1. Mn$_2$FeB$_2$ [P4/mbm, #127]: r²SCAN conventional cell volume (10 atoms) 89.30 Å³, volume per atom 8.930 Å³
2. AsPO4 [Pnma]: r2SCAN+rVV10 unit cell volume 297.4 Å³, number of atoms in the cell 24
3. cubic CsPbCl$_3$: GGA-PBEsol volume of the conventional unit cell 177.3 Å³, number of atoms in the cell 5
4. alpha-MnMoO$_4$: GGA-PBE volume of the unit cell 697.4 Å³, number of atoms in the cell 48, volume per atom 14.53 Å³
5. CaMnPb$_2$ [I$\bar{4}$m2, #119]: GGA-PBE cell volume (Z = 4) 432.3 Å³
6. CdIn$_2$SnO$_6$ [R3, #146]: r²SCAN unit cell volume (hexagonal axes) 385.3 Å³, number of formula units Z 3
7. Sc$_2$IrO$_5$ [R$\bar{3}$m, #166]: r²SCAN unit cell volume (hexagonal axes, Z = 3) 335.8 Å³
8. Mn$_4$Pd$_3$Pt [P4/mmm, #123]: GGA-PBEsol (remark: not the ground state) cell volume V 115.5 Å³, number of atoms in the cell 8
9. Mg$_2$Pd$_2$Au [C2/m, #12]: r²SCAN cell volume (10 atoms) 162.5 Å³, volume per atom 16.25 Å³
10. Ru3Ir4 [I4/mmm]: GGA-PBEsol unit cell volume (14 atoms) 192.6 Å³
11. orthorhombic ZnSiN$_2$: GGA-PBEsol cell volume V 164.0 Å³, number of atoms in the cell 16
12. LiInHf2O6 [Pmm2]: PET-OMat-S (machine-learned potential) unit-cell volume 145.4 Å³, number of atoms in the cell 10
13. BaHgS$_2$ [Pmc2$_1$, #26]: r2SCAN+rVV10 cell volume V (16 atoms) 444.5 Å³
14. Pt$_3$AlO$_6$ [P2$_1$/m, #11]: r²SCAN unit cell volume 236.2 Å³, number of formula units Z 2, volume per atom 11.81 Å³
15. Ag6As2O6SeS [R3]: GGA-PBEsol unit-cell volume (hexagonal axes, Z = 3) 825.7 Å³
16. ScTiMn$_4$ [F$\bar{4}$3m, #216]: PET-OMat-S (machine-learned potential) unit cell volume (24 atoms) 318.0 Å³